First-principles data

| crystal | symmetry | functional | result |
|---|---|---|---|
| B4AsN3 | No. 215 | PET-OMAD-S+D3(BJ) (machine-learned potential) | unit cell volume 60.73 Å³; number of formula units Z 1 |
| lithium monoboride (LiB) | No. 166 | DFT (r2SCAN) | unit cell volume (hexagonal axes, 12 atoms) 137.5 Å³; volume per atom 11.46 Å³ |
| NbMoSi | No. 189 | MS2 | unit cell volume (Z = 3) 138.1 Å³ |
| RbKTeSe | No. 156 | DFT (r2SCAN) | unit cell volume 164.7 Å³; number of formula units Z 1 |
| Ba2TaIrSe6 | No. 58 | r2SCAN+rVV10 | unit cell volume 515.2 Å³; number of atoms in the cell 20 |
| GeSb2SeTe3 | No. 160 | rev-vdW-DF2 | unit cell volume (hexagonal axes) 623.3 Å³; number of formula units Z 3 |
| Gd2ZnAs2O | R-3m | LAK | unit cell volume (hexagonal axes, Z = 6) 768.6 Å³ |
| MgSn2Pb2Se5 | No. 8 | hybrid DFT (HSE06) | unit cell volume 540.9 Å³; number of formula units Z 2; volume per atom 27.05 Å³ |